## SrRu2Ge2 (space group I4/mmm)
DFT (r2SCAN) results
unit-cell volume: 192.8 Å³
number of atoms in the cell: 10

## Y3Zn2Al3 (space group Cmcm)
DFT (r2SCAN) results
unit cell volume: 689.2 Å³
number of formula units Z: 4
volume per atom: 21.54 Å³

## TlHg2PdBr8 (space group P-1)
r2SCAN+rVV10 results
conventional cell volume (12 atoms): 378.1 Å³
volume per atom: 31.51 Å³

## wurtzite zinc telluride
DFT (LDA) results
unit cell volume: 106.8 Å³
number of atoms in the cell: 4
volume per atom: 26.70 Å³

## In4AlGaPAs5 (space group Cm)
PET-MAD-S 1.6 (machine-learned potential) results
unit cell volume (Z = 2): 624.0 Å³

## zinc-blende AlP (space group F-43m)
DFT (LDA) results
unit-cell volume (8 atoms): 160.5 Å³

## BaZnSn (space group P63/mmc)
DFT (r2SCAN) results
unit-cell volume: 190.3 Å³
number of formula units Z: 2

## Ag5SbPON (space group P1)
r2SCAN+rVV10 results
unit cell volume (72 atoms): 1258 Å³